* Ta2NbRh (space group P42/mmc): r2SCAN energy above the ground-state hull 0.0 meV per atom, cohesive energy (E_coh) 7.30 eV/atom, electronic density of states at the Fermi level N(E_F) 0.44 per eV per atom, unenhanced Sommerfeld coefficient γ 4.12 mJ/(mol K²), density 13.63 g/cm³, formation energy E_f calculated with spin–orbit coupling (SOC) -0.352 eV/atom
* AlCrO6Rh (space group P42nm): r2SCAN energy above the ground-state hull 71 meV per atom, cohesive energy (E_coh) 5.20 eV/atom, electronic density of states at the Fermi level N(E_F) 0.26 per eV per atom, unenhanced Sommerfeld coefficient γ 5.49 mJ/(mol K²), density 5.36 g/cm³
* AlFe2Hf (space group Fm-3m): r2SCAN energy above the ground-state hull 156 meV per atom, cohesive energy (E_coh) 4.99 eV/atom, electronic density of states at the Fermi level N(E_F) 0.90 per eV per atom, unenhanced Sommerfeld coefficient γ 8.52 mJ/(mol K²), density 9.16 g/cm³, formation energy E_f calculated with spin–orbit coupling (SOC) -0.178 eV/atom
* MnNi4Zn5 (space group P4/mmm): r2SCAN energy above the ground-state hull 32 meV per atom, cohesive energy (E_coh) 3.13 eV/atom, electronic density of states at the Fermi level N(E_F) 0.38 per eV per atom, unenhanced Sommerfeld coefficient γ 8.9 mJ/(mol K²), density 8.46 g/cm³
* CoFe3 (space group Cmcm): r2SCAN energy above the ground-state hull 6 meV per atom, cohesive energy (E_coh) 4.81 eV/atom, electronic density of states at the Fermi level N(E_F) 0.30 per eV per atom, unenhanced Sommerfeld coefficient γ 2.84 mJ/(mol K²), density 8.21 g/cm³
* Ge2Rh (space group Pnnm): PBEsol+DMFT Sommerfeld constant 2.832 mJ/(mol K²)
* 2H-CuO2Y: PET-OMAD-S (machine-learned potential) softest optical mode frequency at q = 0 (negative if unstable) 59.26 cm-1, directionally averaged linear coefficient of thermal expansion (CTE) at 300 K 2.395 ×10⁻⁶ K⁻¹, basal-plane linear expansion coefficient α_⊥ at 300 K -2.524 ×10⁻⁶ K⁻¹, α_c at 300 K 12.23 ×10⁻⁶ K⁻¹, mode-averaged Grüneisen parameter at T = 300 K 0.387, isobaric heat capacity C_p at T = 300 K 81.28 J/(mol K)
* B2Ir2La3N3 (space group I4/mmm): r2SCAN energy above the ground-state hull 0.0 meV per atom, cohesive energy (E_coh) 6.58 eV/atom, electronic density of states at the Fermi level N(E_F) 0.26 per eV per atom, unenhanced Sommerfeld coefficient γ 6.0 mJ/(mol K²), density 9.49 g/cm³, formation energy E_f calculated with spin–orbit coupling (SOC) -1.298 eV/atom
* Co3CuY3 (space group Cmcm): r2SCAN energy above the ground-state hull 43 meV per atom, cohesive energy (E_coh) 4.46 eV/atom, electronic density of states at the Fermi level N(E_F) 0.33 per eV per atom, unenhanced Sommerfeld coefficient γ 5.46 mJ/(mol K²), density 6.43 g/cm³
* BaHfO6W (space group Pnnm): PET-MAD, harmonic, on a structure that the potential relaxed and DFT didn't MLIP ratio of the top to the bottom of the first phonon gap (1 if gapless) 1.06, zero-point vibrational energy (ZPVE) from a machine-learning interatomic potential 62.9 meV per atom, harmonic lattice entropy at 298 K from ML force field phonons 206.1 J/(mol K)
* AlHf3N (space group Cmcm): r2SCAN average atomic volume at 300 K 16.75 Å3/atom, mass density at 300 K 11.43 g/cm³, static bulk modulus B_0 162 GPa, bulk modulus (0 K) 159 GPa, bulk modulus (300 K) 157 GPa, heat capacity at constant pressure (T = 300 K) 112.0 J/(mol K) [experiment: AlHf3N (phase not stated): density 11.2 g/cm³ (ceramic), bulk modulus 149 GPa (ceramic), heat capacity 124 J/(mol K) (ceramic, 298 K)]
* BaSrNb2O6 (space group Fm-3m), at 7.5 GPa: PBEsol+DMFT Sommerfeld constant 7.65 mJ/(mol K²)
* AgLaNi4 (space group F-43m): PBEsol+DMFT Sommerfeld constant 44.832 mJ/(mol K²)
* YMnSiN (space group P4/nmm): r2SCAN energy above the ground-state hull 103 meV per atom, cohesive energy (E_coh) 5.25 eV/atom, electronic density of states at the Fermi level N(E_F) 0.42 per eV per atom, unenhanced Sommerfeld coefficient γ 3.96 mJ/(mol K²), density 5.43 g/cm³
* Ca2Ga3Pd4 (space group Cmce): r2SCAN energy above the ground-state hull 5 meV per atom, cohesive energy (E_coh) 4.03 eV/atom, electronic density of states at the Fermi level N(E_F) 0.38 per eV per atom, unenhanced Sommerfeld coefficient γ 8.01 mJ/(mol K²), density 7.36 g/cm³
* CaPd7Bi2 (space group I4/mmm): r2SCAN energy above the ground-state hull 64 meV per atom, cohesive energy (E_coh) 3.87 eV/atom, electronic density of states at the Fermi level N(E_F) 0.23 per eV per atom, unenhanced Sommerfeld coefficient γ 5.5 mJ/(mol K²), density 10.37 g/cm³, formation energy E_f calculated with spin–orbit coupling (SOC) -0.299 eV/atom
* cubic InP (space group F-43m): r2SCAN+rVV10, harmonic band-edge frequency ratio f_upper/f_lower of the first phononic bandgap calculated with r2SCAN (1 if no gap exists) 1.67, zero-point vibrational energy (ZPVE) from the r2SCAN meta-GGA 38.6 meV per atom, r2SCAN phonon entropy S_ph(298 K) 63.4 J/(mol K) [experiment: standard entropy 59.8 J/(mol K) (298 K)]
* W3MoRh2 (space group Fmm2): PBEsol+DMFT Sommerfeld constant 15.594 mJ/(mol K²)
* Nb (space group Cccm): r2SCAN superconducting energy gap 1.0 meV, relative spread of the superconducting gap 33 %, superconducting London penetration depth 51 nm, coherence length 50 nm, phonon-enhanced Sommerfeld coefficient 4.3 mJ/(K² mol of formula units), D(E_F) including both spins 0.97 per eV per atom [experiment: Nb (Im-3m): Sommerfeld coefficient 7.8 mJ/(mol K²) (normal state, low-temperature specific heat)]
* BaPd9Sr2 (space group R-3m): r2SCAN energy above the ground-state hull 0.0 meV per atom, cohesive energy (E_coh) 4.08 eV/atom, electronic density of states at the Fermi level N(E_F) 0.84 per eV per atom, unenhanced Sommerfeld coefficient γ 23.6 mJ/(mol K²), density 8.93 g/cm³
* N5OPSi3 (space group P1): first-order quasi-harmonic phonons in HSE06 (with r2SCAN's k-mesh correction) HSE06 Grüneisen parameter γ at 300 K 0.22, HSE06-calculated thermal pressure slope α_V·K_T at 300 K 0.42 MPa/K, Reuss bulk modulus B_R at 300 K (HSE06) 146.7 GPa, constant-pressure heat capacity C_p at 300 K (HSE06) 133 J/(mol K), HSE06 equilibrium volume at 300 K with phonon contributions 11.63 Å3/atom, fraction of the positive contribution to thermal expansion canceled by modes with negative Grüneisen parameters at 300 K (HSE06) 38 %
* BaMg2In2N4 (space group P4/m): PET-MAD, harmonic, at constant volume, on a structure that the potential relaxed and DFT didn't harmonic vibrational heat capacity at T = 298 K using a machine-learning force field (MLFF) 181.8 J/(mol K)
* NaPb2RhO6 (space group R3): r2SCAN energy above the ground-state hull 55 meV per atom, cohesive energy (E_coh) 4.07 eV/atom, electronic density of states at the Fermi level N(E_F) 0.23 per eV per atom, unenhanced Sommerfeld coefficient γ 5.3 mJ/(mol K²), density 8.10 g/cm³, formation energy E_f calculated with spin–orbit coupling (SOC) -1.098 eV/atom
* CoGe2La2 (space group C2/m): r2SCAN energy above the ground-state hull 80 meV per atom, cohesive energy (E_coh) 4.75 eV/atom, electronic density of states at the Fermi level N(E_F) 0.59 per eV per atom, unenhanced Sommerfeld coefficient γ 6.90 mJ/(mol K²), density 6.84 g/cm³